Crystal & Symmetry & Method & Result \\
\hline
MgFeRh & P4/nmm & r2SCAN & color coordinate L* 79; a* 2; b* value 0.00; CIE 1976 a,b chroma 2 \\
Al$_4$PtSr & Cmcm & r2SCAN & color coordinate L* 81; a* 4; b* value 1; CIE 1976 a,b chroma 4 \\
Pt$_9$Ca$_3$SiB$_2$ & P$\bar{3}$m1 & r2SCAN & color coordinate L* 82; a* -5; b* value 6; CIE 1976 a,b chroma 8 \\
AlIrMg$_2$ & P6$_3$/mmc & r2SCAN & color coordinate L* 74; a* -2; b* value -8; CIE 1976 a,b chroma 9 \\
Ir$_2$NiFe & I$\bar{4}$m2 & r2SCAN & color coordinate L* 86; a* -1; b* value 0.00; CIE 1976 a,b chroma 1 \\
ZnAg$_3$ & C2/m & r2SCAN & color coordinate L* 95; a* -2; b* value 16; CIE 1976 a,b chroma 16 \\
TaNb14Pd & Cmmm & r2SCAN & color coordinate L* 83; a* 2; b* value 6; CIE 1976 a,b chroma 6 \\
Sn$_3$NiHf$_5$ & P6$_3$/mcm & r2SCAN & color coordinate L* 74; b* value -1; CIE 1976 a,b chroma 3 \\